According to r²SCAN+SOC, ZrCu₂Ge₂ (I4/mmm) has a computed VBM–CBM gap of 0.0 eV.